Computed values

Task: estimate the DFT-r2SCAN result for Y$_5$Zn$_4$Al in P4/mmm.
Answer: reflectance at a wavelength of 450 nm 51 %, reflectance at a wavelength of 550 nm 51 %, reflectance at a wavelength of 633 nm 53 % and reflectance at a wavelength of 650 nm 53 %

Task: estimate the DFT-r2SCAN result for Ca3AuAl3 in C2/m.
Answer: reflectance at a wavelength of 450 nm 49 %, reflectance at a wavelength of 550 nm 60 %, reflectance at a wavelength of 633 nm 61 % and reflectance at a wavelength of 650 nm 62 %